Calculated properties

[r2SCAN+U] PtVO4 (space group I41md): magnetic moment per atom = 0.00 Bohr magnetons per atom
[r2SCAN+rVV10] C8H8Cl4N4Zn (space group Cmcm): mh* along b = 1.8 m₀, hole effective mass along the a axis = 2.3 m₀, mh* (∥ c) = 8.3 m₀